Simulation summary

[r²SCAN] Ag2PtSr5 (C2/c, monoclinic): energy above hull (E_hull) = 40 meV per atom, cohesive energy = 2.94 eV/atom, N(EF) = 0.55 per eV per atom, band-structure Sommerfeld coefficient γ_band = 10.40 mJ/(mol K²), density ρ = 4.85 g/cc, heat of formation with spin-orbit effects included = -0.370 eV/atom
[r²SCAN] Au4Pd3Y (I4/mmm, tetragonal): energy above hull (E_hull) = 52 meV per atom, cohesive energy = 4.22 eV/atom, N(EF) = 0.50 per eV per atom, band-structure Sommerfeld coefficient γ_band = 9.36 mJ/(mol K²), density ρ = 14.23 g/cc, heat of formation with spin-orbit effects included = -0.460 eV/atom
[r²SCAN] Al5Zn2Ca (Immm, orthorhombic): energy above hull (E_hull) = 55 meV per atom, cohesive energy = 3.03 eV/atom, N(EF) = 0.25 per eV per atom, band-structure Sommerfeld coefficient γ_band = 4.64 mJ/(mol K²), density ρ = 3.47 g/cc
[r²SCAN] Ga3Pd2Y3Ge (P-62m, hexagonal): energy above hull (E_hull) = 107 meV per atom, cohesive energy = 4.48 eV/atom, N(EF) = 0.31 per eV per atom, band-structure Sommerfeld coefficient γ_band = 6.48 mJ/(mol K²), density ρ = 7.01 g/cc
[r²SCAN] Sc8Ge3BiTe4 (R-3m, rhombohedral): energy above hull (E_hull) = 19 meV per atom, cohesive energy = 4.61 eV/atom, N(EF) = 0.21 per eV per atom, band-structure Sommerfeld coefficient γ_band = 7.7 mJ/(mol K²), density ρ = 5.57 g/cc, heat of formation with spin-orbit effects included = -1.156 eV/atom
[r²SCAN] CuPd2Ba2 (Immm, orthorhombic): energy above hull (E_hull) = 51 meV per atom, cohesive energy = 3.65 eV/atom, N(EF) = 0.38 per eV per atom, band-structure Sommerfeld coefficient γ_band = 4.50 mJ/(mol K²), density ρ = 7.17 g/cc
[r²SCAN] SrCaY2In4 (R-3m): energy above hull (E_hull) = 57 meV per atom, cohesive energy = 3.26 eV/atom, N(EF) = 0.50 per eV per atom, band-structure Sommerfeld coefficient γ_band = 9.44 mJ/(mol K²), density ρ = 5.58 g/cc
[r²SCAN] Ni4Nb9Si (I4/mcm, tetragonal): energy above hull (E_hull) = 29 meV per atom, cohesive energy = 6.06 eV/atom, N(EF) = 0.93 per eV per atom, band-structure Sommerfeld coefficient γ_band = 30.8 mJ/(mol K²), density ρ = 8.48 g/cc
[r²SCAN] Zn5Pd4Ni (P4/mmm, tetragonal): energy above hull (E_hull) = 17 meV per atom, cohesive energy = 3.35 eV/atom, N(EF) = 0.33 per eV per atom, band-structure Sommerfeld coefficient γ_band = 7.7 mJ/(mol K²), density ρ = 10.01 g/cc
[r²SCAN] AuPd2Zr (I4/mmm, tetragonal): energy above hull (E_hull) = 2 meV per atom, cohesive energy = 5.08 eV/atom, N(EF) = 0.33 per eV per atom, band-structure Sommerfeld coefficient γ_band = 3.12 mJ/(mol K²), density ρ = 12.44 g/cc, heat of formation with spin-orbit effects included = -0.764 eV/atom
[r²SCAN] HfRhPdSn (F-43m): energy above hull (E_hull) = 68 meV per atom, cohesive energy = 5.53 eV/atom, N(EF) = 0.53 per eV per atom, band-structure Sommerfeld coefficient γ_band = 4.96 mJ/(mol K²), density ρ = 12.2 g/cc, heat of formation with spin-orbit effects included = -0.737 eV/atom
[r²SCAN] Al3W2Y4C3 (C2/c, monoclinic): energy above hull (E_hull) = 74 meV per atom, cohesive energy = 5.91 eV/atom, N(EF) = 0.45 per eV per atom, band-structure Sommerfeld coefficient γ_band = 12.7 mJ/(mol K²), density ρ = 6.59 g/cc, heat of formation with spin-orbit effects included = -0.403 eV/atom